AlGaF6 [R-3] / PBEsol / bulk modulus: 39 GPa
LaNiH3 [Pm-3m] / r2SCAN / net magnetic moment: 0.00 μB/atom
Sb2SSeI2 [Pmc21], 2D sheet, 2 layers thick / MACE-MPA-0+D3(BJ) (machine-learned potential) / cleavage energy: 0.48 J/m2
Sr4TeSe3 [Pm-3m] / PBEsol / bulk modulus: 42 GPa